Simulation summary

Calculations on hexagonal Sc2RhAs2 (space group P63/mmc, No. 194) with r²SCAN yield a hull distance of 105 meV/atom, a cohesive energy per atom of 5.11 eV atom⁻¹, a total DOS at the Fermi energy of 0.25 per eV per atom, a Sommerfeld parameter γ from the bare DOS at EF of 2.95 mJ/(mol K²) and a volumetric mass density of 6.25 g/cm^3. Calculations on orthorhombic La3PtAg2 (space group Cmmm, No. 65) with r²SCAN yield a hull distance of 44 meV/atom, a cohesive energy per atom of 4.44 eV atom⁻¹, a total DOS at the Fermi energy of 0.85 per eV per atom, a Sommerfeld parameter γ from the bare DOS at EF of 12.00 mJ/(mol K²), a volumetric mass density of 8.65 g/cm^3 and a formation energy with SOC of -0.566 eV atom⁻¹. Calculations on hexagonal Zr3Fe2Zn3 (space group P-62m, No. 189) with r²SCAN yield a hull distance of 157 meV/atom, a cohesive energy per atom of 3.99 eV atom⁻¹, a total DOS at the Fermi energy of 0.68 per eV per atom, a Sommerfeld parameter γ from the bare DOS at EF of 12.72 mJ/(mol K²) and a volumetric mass density of 7.06 g/cm^3. Calculations on LaHfPt2Al (space group I-4m2) with r²SCAN yield a hull distance of 59 meV/atom, a cohesive energy per atom of 6.17 eV atom⁻¹, a total DOS at the Fermi energy of 0.74 per eV per atom, a Sommerfeld parameter γ from the bare DOS at EF of 8.65 mJ/(mol K²), a volumetric mass density of 11.45 g/cm^3 and a formation energy with SOC of -1.119 eV atom⁻¹. With r²SCAN, we obtain for tetragonal ScCuAg2 (space group I-4m2, No. 119) a hull distance of 109 meV/atom, a cohesive energy per atom of 3.55 eV atom⁻¹, a total DOS at the Fermi energy of 0.40 per eV per atom, a Sommerfeld parameter γ from the bare DOS at EF of 3.72 mJ/(mol K²) and a volumetric mass density of 8.05 g/cm^3. With r²SCAN, we obtain for Zr2Fe (space group I4/mcm) a hull distance of 112 meV/atom, a cohesive energy per atom of 5.34 eV atom⁻¹, a total DOS at the Fermi energy of 1.25 per eV per atom, a Sommerfeld parameter γ from the bare DOS at EF of 8.82 mJ/(mol K²) and a volumetric mass density of 6.94 g/cm^3. With r2SCAN+U+rVV10, we obtain for monoclinic CsCaFe2Cl8 (space group C2/m, No. 12) a hull distance of 94 meV/atom, a total DOS at the Fermi energy of 0.74 per eV per atom, a Sommerfeld parameter γ from the bare DOS at EF of 21.0 mJ/(mol K²) and a volumetric mass density of 2.62 g/cm^3. Calculations on tetragonal SrPdZnGa2 (space group I-4m2, No. 119) with r²SCAN yield a hull distance of 41 meV/atom, a cohesive energy per atom of 3.17 eV atom⁻¹, a total DOS at the Fermi energy of 0.54 per eV per atom, a Sommerfeld parameter γ from the bare DOS at EF of 6.40 mJ/(mol K²) and a volumetric mass density of 6.55 g/cm^3. With r²SCAN, we obtain for hexagonal ordered V2In0.5Al0.5N (space group P-6m2, No. 187) a hull distance of 95 meV/atom, a cohesive energy per atom of 5.07 eV atom⁻¹, a total DOS at the Fermi energy of 0.53 per eV per atom, a Sommerfeld parameter γ from the bare DOS at EF of 4.96 mJ/(mol K²) and a volumetric mass density of 6.22 g/cm^3. With r²SCAN, we obtain for orthorhombic La4RuGa3 (space group Pmm2, No. 25) a hull distance of 53 meV/atom, a cohesive energy per atom of 4.39 eV atom⁻¹, a total DOS at the Fermi energy of 0.71 per eV per atom, a Sommerfeld parameter γ from the bare DOS at EF of 13.44 mJ/(mol K²) and a volumetric mass density of 6.77 g/cm^3. Calculations on monoclinic K2Pd2USe4 (space group C2/m, No. 12) with r2SCAN+rVV10 yield a hull distance of 38 meV/atom, a cohesive energy per atom of 4.19 eV atom⁻¹, a total DOS at the Fermi energy of 0.32 per eV per atom, a Sommerfeld parameter γ from the bare DOS at EF of 6.75 mJ/(mol K²), a volumetric mass density of 6.30 g/cm^3 and a formation energy with SOC of -1.131 eV atom⁻¹. With r²SCAN, we obtain for hexagonal HfTiInC (space group P63mc, No. 186) a hull distance of 21 meV/atom, a cohesive energy per atom of 6.05 eV atom⁻¹, a total DOS at the Fermi energy of 0.26 per eV per atom, a Sommerfeld parameter γ from the bare DOS at EF of 2.44 mJ/(mol K²), a volumetric mass density of 8.98 g/cm^3 and a formation energy with SOC of -0.788 eV atom⁻¹.